Simulation summary

formula  space group  method  N K-edge linear dichroism [Mb]  redshift of the first nitrogen K-edge peak from the conduction band onset by the Bethe-Salpeter equation [eV]
indium aluminum nitride In2AlN3  Cmc21, orthorhombic  BSE on r2SCAN  1.00  -2.8